compound & space group & method & result \\
\hline
tetragonal Mg$_{30}$CoCrO$_{32}$ & P4/mmm & r²SCAN+U shifted to the HSE06 gap & static refractive index n(0) 1.74; optical dielectric constant 3.03; 589 nm refractive index 1.77; birefringence in the long-wavelength limit 0.008; birefringence at 589 nm 0.021; direct absorption edge (α = 1 μm⁻¹) 2.57 eV \\
rhombohedral Li$_{2}$SrMnCl$_{6}$ & R3 & r²SCAN+U shifted to the HSE06 gap & static refractive index n(0) 1.72; optical dielectric constant 2.95; 589 nm refractive index 1.74; birefringence in the long-wavelength limit 0.008; birefringence at 589 nm 0.008; Abbe coefficient 45 \\
trigonal Cs$_{3}$KTl$_{2}$H$_{6}$ & P-3m1 & r²SCAN+rVV10 shifted to the HSE06 gap & static refractive index n(0) 2.06; optical dielectric constant 4.25; 589 nm refractive index 2.25; birefringence in the long-wavelength limit 0.008; birefringence at 589 nm 0.056; direct absorption edge (α = 1 μm⁻¹) 2.58 eV \\
tetragonal LaAcPa$_{2}$O$_{8}$ & I-4m2 & r²SCAN shifted to the HSE06 gap & static refractive index n(0) 2.16; optical dielectric constant 4.68; 589 nm refractive index 2.22; birefringence in the long-wavelength limit 0.015; birefringence at 589 nm 0.019; Abbe coefficient 28 \\
triclinic Sr$_{2}$AtO$_{6}$H & P1 & r²SCAN shifted to the HSE06 gap & static refractive index n(0) 1.92; optical dielectric constant 3.67; 589 nm refractive index 1.98; birefringence in the long-wavelength limit 0.110; birefringence at 589 nm 0.136; Abbe coefficient 15 \\
MgCoTeO6 & P-31c & r²SCAN+U shifted to the HSE06 gap & static refractive index n(0) 2.24; optical dielectric constant 5.01; 589 nm refractive index 2.41; birefringence in the long-wavelength limit 0.248; birefringence at 589 nm 0.314; direct absorption edge (α = 1 μm⁻¹) 2.68 eV \\
cubic PdSnS & P2$_{1}$3 & r²SCAN shifted to the HSE06 gap & static refractive index n(0) 5.09; optical dielectric constant 25.9; 589 nm refractive index 3.76; direct absorption edge (α = 1 μm⁻¹) 0.69 eV; calculated optical absorption onset relative to E$_{g}$ 0.35 eV; direct absorption edge (α = 10 μm⁻¹) 0.73 eV \\
tetragonal Na$_{2}$NbO$_{3}$F & P4/nmm & r²SCAN shifted to the HSE06 gap & static refractive index n(0) 1.84; optical dielectric constant 3.38; 589 nm refractive index 1.89; birefringence in the long-wavelength limit 0.090; birefringence at 589 nm 0.113; Abbe coefficient 24 \\
monoclinic CsCdPdBr$_{6}$ & C2 & r²SCAN+rVV10 shifted to the HSE06 gap & static refractive index n(0) 2.02; optical dielectric constant 4.09; 589 nm refractive index 2.24; birefringence in the long-wavelength limit 0.102; birefringence at 589 nm 0.118; direct absorption edge (α = 1 μm⁻¹) 1.65 eV \\
trigonal RbLiUBr$_{6}$ & P-31c & r²SCAN+U shifted to the HSE06 gap & static refractive index n(0) 1.72; optical dielectric constant 2.95; 589 nm refractive index 1.76; birefringence in the long-wavelength limit 0.016; birefringence at 589 nm 0.021; Abbe coefficient 25 \\
trigonal SrRhTeO$_{6}$ & P-31c & r²SCAN shifted to the HSE06 gap & static refractive index n(0) 2.14; optical dielectric constant 4.58; 589 nm refractive index 2.38; birefringence in the long-wavelength limit 0.297; birefringence at 589 nm 1.386; direct absorption edge (α = 1 μm⁻¹) 1.89 eV \\
tetragonal Ga$_{2}$PoSe$_{2}$ & I4$_{1}$md & r²SCAN+rVV10 shifted to the HSE06 gap & static refractive index n(0) 2.74; optical dielectric constant 7.50; 589 nm refractive index 3.09; birefringence in the long-wavelength limit 0.002; birefringence at 589 nm 0.080; direct absorption edge (α = 1 μm⁻¹) 2.30 eV \\